DFT results

Calculations on Mg5PdCu4 intermetallic (P4/mmm, #123) with r²SCAN yield a mean Bader basin volume (Mg) of 5.8 Å³, a mean Bader basin volume (Pd) of 26.6 Å³ and a mean Bader basin volume (Cu) of 24.4 Å³.
Calculations on PtSiP (P21) with r²SCAN yield a mean Bader basin volume (Pt) of 20.3 Å³, a mean Bader basin volume (Si) of 11.0 Å³ and a mean Bader basin volume (P) of 17.2 Å³.
Calculations on Sr2CdUO6 (P21/c) with r²SCAN yield a mean Bader basin volume (Sr) of 16.9 Å³, a mean Bader basin volume (Cd) of 14.3 Å³, a mean Bader basin volume (U) of 13.9 Å³ and a mean Bader basin volume (O) of 14.7 Å³.
With r2SCAN+rVV10, we obtain for Tl2YP2S7 (C2/c, #15) a mean Bader basin volume (Tl) of 31.8 Å³, a mean Bader basin volume (Y) of 14.7 Å³, a mean Bader basin volume (P) of 10.0 Å³ and a mean Bader basin volume (S) of 28.4 Å³.
With r²SCAN, we obtain for fcc terbium(III) hydride a mean Bader basin volume (Tb) of 14.7 Å³ and a mean Bader basin volume (H) of 6.7 Å³.
With r²SCAN, we obtain for Sr4Al6CrO16 (I-4m2) a mean Bader basin volume (Sr) of 18.6 Å³, a mean Bader basin volume (Al) of 3.5 Å³, a mean Bader basin volume (Cr) of 7.6 Å³ and a mean Bader basin volume (O) of 19.6 Å³.
Calculations on scandium nickel boride (Sc3Ni7B2) (R-3m, #166) with r²SCAN yield a mean Bader basin volume (Sc) of 10.7 Å³, a mean Bader basin volume (Ni) of 13.6 Å³ and a mean Bader basin volume (B) of 7.8 Å³.
Calculations on palladium tantalum sulfide (PdTa4S8) (P6_3/mmc, #194) with r²SCAN yield a mean Bader basin volume (Pd) of 15.8 Å³, a mean Bader basin volume (Ta) of 12.9 Å³ and a mean Bader basin volume (S) of 21.7 Å³.
Calculations on ZrZnIn intermetallic (P6_3/mmc, #194) with r²SCAN yield a mean Bader basin volume (Zr) of 17.1 Å³, a mean Bader basin volume (Zn) of 17.7 Å³ and a mean Bader basin volume (In) of 23.5 Å³.
With r2SCAN+rVV10, we obtain for silver aluminum telluride (AgAl4Te7) (Pmn2_1, #31) a mean Bader basin volume (Ag) of 29.9 Å³, a mean Bader basin volume (Al) of 8.7 Å³ and a mean Bader basin volume (Te) of 47.8 Å³.
Calculations on AuTeSe (P3m1, #156) with r2SCAN+rVV10 yield a mean Bader basin volume (Au) of 21.1 Å³, a mean Bader basin volume (Te) of 25.6 Å³ and a mean Bader basin volume (Se) of 22.7 Å³.
Calculations on CrAl intermetallic (P4/nmm, #129) with r²SCAN yield a mean Bader basin volume (Cr) of 14.3 Å³ and a mean Bader basin volume (Al) of 12.9 Å³.
Calculations on La2Pd2GeSb (P-6m2, #187) with r²SCAN yield a mean Bader basin volume (La) of 22.7 Å³, a mean Bader basin volume (Pd) of 23.9 Å³, a mean Bader basin volume (Ge) of 24.9 Å³ and a mean Bader basin volume (Sb) of 29.2 Å³.
Calculations on KBe4(BO3)3 (P2/c, #13) with r²SCAN yield a mean Bader basin volume (K) of 17.7 Å³, a mean Bader basin volume (Be) of 1.4 Å³, a mean Bader basin volume (B) of 1.5 Å³ and a mean Bader basin volume (O) of 14.2 Å³.
Calculations on thallium copper mercury chloride (TlCuHgCl5) (C2/c, #15) with r2SCAN+U+rVV10 yield a mean Bader basin volume (Tl) of 30.4 Å³, a mean Bader basin volume (Cu) of 13.6 Å³, a mean Bader basin volume (Hg) of 20.3 Å³ and a mean Bader basin volume (Cl) of 29.5 Å³.
With r2SCAN+rVV10, we obtain for BaYAgTe2Se (C2/m, #12) a mean Bader basin volume (Ag) of 21.6 Å³, a mean Bader basin volume (Ba) of 27.8 Å³, a mean Bader basin volume (Y) of 16.2 Å³, a mean Bader basin volume (Te) of 41.0 Å³ and a mean Bader basin volume (Se) of 35.3 Å³.